Compound, Symmetry, Case, Method, Result
NZP-type BaZr4(PO4)6(0001), -, "top layer Zr, then 3 O", r2SCAN, "surface relaxation Δz of the outer Zr atoms (relative to the slab center, outward positive) -1.65 Å"
trigonal LaMgPt2Zn2, P-3m1, -, r2SCAN, plasma energy 4.79 eV; root-mean-square Fermi velocity 7.55 ×10⁵ m/s; bulk resistivity × electron mean free path 16.9 ×10⁻¹⁶ Ω m²; smallest principal plasma frequency 3.66 eV; largest intraband plasma frequency 5.26 eV; best-axis ρλ 14.3 ×10⁻¹⁶ Ω m²
zinc-blende GaP, F-43m, "Si on P's site, in the growth that favours it most", r2SCAN with HSE06 band edges, formation energy E_f of the defect with charge 0 for a Fermi level at the top of the valence band 1.34 eV; formation energy E_f of the defect with charge -1 for a Fermi level at the top of the valence band 1.56 eV
rhombohedral Li4SrP2, R-3m, -, HSE06+SOC, intrinsic a-axis thermopower at 900 K 46 μV/K; undoped c-axis Seebeck coefficient at 900 K -750 μV/K